At the r2SCAN level, LiGaSnF6 (P312) shows a mean Bader charge (Li) of 0.92 e, a mean Bader charge (Ga) of 2.19 e, a mean Bader charge (Sn) of 1.72 e and a mean Bader charge (F) of -0.80 e.